Computed values

ScHfFeCo in F4̄3m by r²SCAN -> energy above hull 101 meV/atom, cohesive energy 5.13 eV/atom, states at Fermi level 0.29 per eV per atom, unenhanced Sommerfeld coefficient 2.76 mJ/(mol K²), density 9.12 g/cm³, formation energy with spin-orbit coupling -0.195 eV/atom
Hf₂VIn in P4/mmm by PBEsol+DMFT -> electronic heat capacity coefficient γ 17.096 mJ/(mol K²)
Cs₂CuPu₃O₁₂ in C2/m by r²SCAN -> energy above hull 54 meV/atom, cohesive energy 4.97 eV/atom, states at Fermi level 0.10 per eV per atom, unenhanced Sommerfeld coefficient 4.1 mJ/(mol K²), density 6.76 g/cm³, formation energy with spin-orbit coupling -2.335 eV/atom
Rb₃CePa₂O₉ in P3̄m1 by r²SCAN -> energy above hull 58 meV/atom, cohesive energy 6.05 eV/atom, states at Fermi level 0.55 per eV per atom, unenhanced Sommerfeld coefficient 19.4 mJ/(mol K²), density 6.57 g/cm³, formation energy with spin-orbit coupling -3.117 eV/atom
Heusler Ni₂ZrIn in Fm3̄m by r²SCAN -> vibrational entropy (50 K) 15.6 J/(mol K), vibrational entropy (100 K) 52.4 J/(mol K), vibrational entropy (200 K) 109.6 J/(mol K), vibrational entropy (298 K) 146.8 J/(mol K), vibrational entropy (600 K) 214.8 J/(mol K), vibrational entropy (1000 K) 265.6 J/(mol K)
Ba2PtInO6 in Fm-3m by r²SCAN -> energy above hull 8 meV/atom, cohesive energy 4.85 eV/atom, states at Fermi level 0.51 per eV per atom, unenhanced Sommerfeld coefficient 12.0 mJ/(mol K²), density 8.08 g/cm³, formation energy with spin-orbit coupling -1.956 eV/atom
Ni3N in P6322 by PBEsol+DMFT -> electronic heat capacity coefficient γ 7.708 mJ/(mol K²)
Ba₂CaSn₂Sb₄ in C2/m by r2SCAN+rVV10 -> energy above hull 56 meV/atom, cohesive energy 3.53 eV/atom, states at Fermi level 0.30 per eV per atom, unenhanced Sommerfeld coefficient 6.48 mJ/(mol K²), density 5.67 g/cm³, formation energy with spin-orbit coupling -0.774 eV/atom
In-doped CuBi (In on 2/12 Bi sites) by r²SCAN -> volume change on forming from the elements -5.30 %, heat of formation 0.0877 eV/atom, energy above competing phases 0.098 eV/atom
TiSn₃Se₈, freestanding sheet by PBEsol+DMFT -> electronic heat capacity coefficient γ 4.58 mJ/(mol K²)
BaIr₂P₂ in I4/mmm by r²SCAN -> isochoric heat capacity (50 K) 40.5 J/(mol K), isochoric heat capacity (100 K) 73.0 J/(mol K), isochoric heat capacity (200 K) 103.5 J/(mol K), isochoric heat capacity (298 K) 114.0 J/(mol K), isochoric heat capacity (600 K) 122.0 J/(mol K), isochoric heat capacity (1000 K) 123.5 J/(mol K)
Ni₂PdIn₂ in P3m1, cell parameters taken from Ni₂CuIn₂ by PBEsol+DMFT -> electronic heat capacity coefficient γ 7.530 mJ/(mol K²)
Y₃Mg₃CuZnGa in P6̄ by r²SCAN -> energy above hull 4 meV/atom, cohesive energy 3.24 eV/atom, states at Fermi level 0.67 per eV per atom, unenhanced Sommerfeld coefficient 14.22 mJ/(mol K²), density 4.48 g/cm³
Zn₃Al₂₄O₄₀ in Cm by r2SCAN, harmonic -> vibrational entropy at 298 K by r2SCAN 804 J/(mol K), highest phonon at Γ without the LO shift by r2SCAN 888 cm⁻¹, most imaginary phonon (negative, or 0 if there is none) by r2SCAN 0 cm⁻¹, lowest optical phonon at Γ (negative if imaginary) by r2SCAN 57 cm⁻¹, mean phonon frequency by r2SCAN 473 cm⁻¹, zero-point energy by r2SCAN 88.0 meV per atom
NiIr₇ in Fm3̄m by PBEsol+DMFT -> electronic heat capacity coefficient γ 41.776 mJ/(mol K²)
Sc₆Fe₃Zn₃B₂C in C2/m by PBEsol+DMFT -> electronic heat capacity coefficient γ 33.55 mJ/(mol K²)
Ba₃Sr₂CaO₆ in C2/m by r²SCAN -> vibrational entropy (50 K) 36 J/(mol K), vibrational entropy (100 K) 120 J/(mol K), vibrational entropy (200 K) 268 J/(mol K), vibrational entropy (298 K) 372 J/(mol K), vibrational entropy (600 K) 571 J/(mol K), vibrational entropy (1000 K) 722 J/(mol K)
Cs₃(B₁₂H₁₂)Cl in R3̄m by r²SCAN -> isochoric heat capacity (50 K) 101 J/(mol K), isochoric heat capacity (100 K) 134 J/(mol K), isochoric heat capacity (200 K) 199 J/(mol K), isochoric heat capacity (298 K) 297 J/(mol K), isochoric heat capacity (600 K) 484 J/(mol K), isochoric heat capacity (1000 K) 585 J/(mol K)
Sc2AsSe in P4/mmm by r²SCAN -> entropy at 298.15 K 124.08 J/(mol K)
Ca2PdP3 in P21/c by r²SCAN -> energy above hull 59 meV/atom, cohesive energy 4.08 eV/atom, states at Fermi level 0.36 per eV per atom, unenhanced Sommerfeld coefficient 5.10 mJ/(mol K²), density 3.84 g/cm³
VO(SeO₃)·H₂O in P1̄ by r2SCAN+U+rVV10 -> isochoric heat capacity (50 K) 22.5 J/(mol K), isochoric heat capacity (100 K) 62.1 J/(mol K), isochoric heat capacity (200 K) 116.1 J/(mol K), isochoric heat capacity (298 K) 146.7 J/(mol K), isochoric heat capacity (600 K) 184.5 J/(mol K), isochoric heat capacity (1000 K) 200.7 J/(mol K)
Ti2PdCu in Pmmm by r²SCAN -> energy above hull 65 meV/atom, cohesive energy 4.65 eV/atom, states at Fermi level 0.70 per eV per atom, unenhanced Sommerfeld coefficient 6.60 mJ/(mol K²), density 7.46 g/cm³
MgRuB₄ in Pbam by r²SCAN -> energy above hull 38 meV/atom, cohesive energy 5.71 eV/atom, states at Fermi level 0.29 per eV per atom, unenhanced Sommerfeld coefficient 4.02 mJ/(mol K²), density 4.99 g/cm³
Fe₅Al in P4/mmm by r²SCAN -> energy above hull 48 meV/atom, cohesive energy 4.58 eV/atom, states at Fermi level 0.61 per eV per atom, unenhanced Sommerfeld coefficient 8.58 mJ/(mol K²), density 7.05 g/cm³